Computed values

| Crystal | Symmetry | Theory | Result |
|---|---|---|---|
| thortveitite-type In2Ge2O7 | C2/m | PBEsol | volume of the conventional unit cell (22 atoms) 286.5 Å³ |
| Mn3SnGe2 | P6/mmm | SevenNet-l3i5 (machine-learned potential) | volume of the conventional unit cell (Z = 1) 97.85 Å³ |
| chalcopyrite CuAlTe2 | - | PBEsol | volume of the conventional unit cell (Z = 4) 429.4 Å³ |
| ZnSnO3 | Amm2 | PBEsol | volume of the conventional unit cell 166.4 Å³; number of formula units Z 2 |
| KSrMnCl5 | C2/c | r2SCAN+U+rVV10 | volume of the conventional unit cell 995.5 Å³; number of formula units Z 4 |
| FeRhO2(SO4) | Fddd | r2SCAN+U+rVV10 | volume of the conventional unit cell 1653 Å³; number of formula units Z 16 |
| Pb2SSe | R-3m | PET-MAD-S 1.6 (machine-learned potential) | volume of the conventional unit cell (hexagonal axes) 337.5 Å³; number of formula units Z 3 |
| KNaTl2Te4 | I422 | r2SCAN | volume of the conventional unit cell 545.1 Å³; number of formula units Z 2 |